Compound, Space group, Method, Result
ordered ZnS0.5Te0.5, "R3m, rhombohedral", PBEsol, lattice constant a 4.047 Å; c-axis length 19.86 Å; mass per unit volume 5.137 g/cc; mean NN distance 2.400 Å
NiHf(BO3)2, R-3, PBE, net magnetization 0.00 μB/atom
ordered K1.5Na1.5Sb, "P21/m, monoclinic", r2SCAN+rVV10, mass per unit volume 2.55 g/cc; decomposition energy (negative if stable) 20 meV per atom; cohesive energy per atom 2.03 eV atom⁻¹
KYGe4, "P-3m1, trigonal", "phonons alone in PBEsol, at 300 K", electronic mean free path ℓ at T = 300 K 15.9 nm